EAM (force field) run on CoAg₆Al in P4/mmm, tetragonal finished: cell volume = 129.8 Å³, number of atoms in the cell = 8
r2SCAN+rVV10 run on MgZnSi₂P₄ in I4̄, tetragonal finished: unit cell volume = 316.3 Å³, number of formula units Z = 2
DFT (PBE) run on BaSrCl₄ in P4/mmm, tetragonal finished: unit cell volume = 188.2 Å³, number of formula units Z = 1
PET-OMAD-S (machine-learned potential) run on V₃Re₄ in R3̄, rhombohedral finished: unit cell volume (hexagonal axes, 42 atoms) = 577.1 Å³
r2SCAN+rVV10 run on HgZn₃Te₄ in R3m, rhombohedral finished: cell volume (hexagonal axes) = 712.5 Å³, number of formula units Z = 3
r2SCAN meta-GGA run on Mg₂OsGa₃ in R3̄m, rhombohedral finished: volume of the unit cell (hexagonal axes) = 295.5 Å³, number of atoms in the cell = 18
DFT (PBEsol) run on Cu₂ZnO₄ in I4₁/a, tetragonal finished: unit cell volume = 269.9 Å³, number of formula units Z = 4
SevenNet-0 (machine-learned potential) run on MgZn4Se2Te3 in R3m finished: unit cell volume (hexagonal axes) = 840.4 Å³, number of formula units Z = 3, volume per atom = 28.01 Å³
WC run on Mg3ZnO4 in P-6m2 finished: conventional cell volume = 90.02 Å³, number of atoms in the cell = 8, volume per atom = 11.25 Å³
r2SCAN meta-GGA run on BaHfN₂ in P4/nmm, tetragonal finished: conventional cell volume = 143.4 Å³, number of formula units Z = 2, volume per atom = 17.92 Å³
PET-MAD-S 1.6 (machine-learned potential) run on Ba3Sr in Fm-3m finished: volume of the unit cell = 973.4 Å³, number of formula units Z = 4
DFT (PBEsol) run on Ba₃RaTe₄ in Pm3̄m, cubic finished: conventional cell volume (8 atoms) = 342.5 Å³